Computed values

Task: estimate the GGA-PBEsol result for orthorhombic Mn-Fe compound MnFe (Cmmm) (remark: doubtful).
Answer: ρ_calc 8.829 g/cc, average nearest-neighbor distance 2.435 angstrom, a-axis length 3.468 angstrom, length of lattice vector b 10.37 angstrom, unit-cell edge length c 3.475 angstrom and mean Fe-site bond distance (CN = 12) 2.452 angstrom

Q: What does r²SCAN give for Ruddlesden-Popper SrLa₂Al₂O₇?
A: The E_form is -3.51 eV per atom.

Task: estimate the r²SCAN result for orthorhombic tantalum nitride (Ta₇N₉) (Immm).
Answer: bulk modulus K 290 GPa

Q: What does HSE give for tetragonal Ta-Co-Ga compound TaCo₄Ga₃ (100) (I4/mmm) (4.1 Å film)?
A: The mean density of states in a window of roughly ±0.2 eV centred on E_F is 0.255 states/eV per atom, the spin polarisation in the vicinity of the Fermi level is 51.12 % and the largest local spin magnetic moment μ_spin is 1.732 μ_B.

Task: estimate the mBEEF result for FeRhNi4 (Amm2).
Answer: theoretical band-gap energy 0.00 eV

Task: estimate the optB86b-vdW result for B2PAs (P-4m2) (-1.5% biaxial strain in the (100) plane).
Answer: cell volume per atom 12.4 Å^3/atom

Task: estimate the r²SCAN result for the PtSi/Si(111) contact, with Zn segregated at the interface.
Answer: interfacial energy 0.72 J/m2

Task: estimate the r²SCAN result for tetragonal zirconium niobium germanide (ZrNbGe) (I4/mmm).
Answer: ρ_calc 7.63 g/cc, decomposition energy (negative if stable) -62 meV per atom, atomisation energy per atom 6.11 eV per atom and total density of states (TDOS) at E_F 0.45 per eV per atom